First-principles data

Compound  Space group  Theory  Remark  Result
cubic VMo3  Fm-3m, No. 225  LDA  without LO-TO splitting  highest optical phonon frequency at Γ 279 cm⁻¹
triclinic C15H15NO2  P-1, No. 2  r2SCAN+rVV10 shifted to the HSE06 gap  -  refractive index at 589 nm for light polarized at 30° to a 1.62; refractive index (589 nm, 53° from c) 2.13; refractive index at 589 nm in a direction 40° from the b axis 2.77
rhombohedral Li2CaPuO6  R-3, No. 148  r2SCAN shifted to the HSE06 gap + SOC  -  refractive index at 589 nm (E ⊥ c) 3.20; RI at 589 nm (along c) 2.31
orthorhombic CaLaNi2Pt6B2  Cmmm, No. 65  r2SCAN  metallic, and in good metals electrons carry most of the heat  B/G 2.28; compressional wave velocity 4.52 km s⁻¹; transverse sound velocity 2.38 km s⁻¹; mean sound velocity vm 2.66 km s⁻¹; Debye characteristic temperature 317 K; amorphous limit of the lattice thermal conductivity 0.83 W m-1 K-1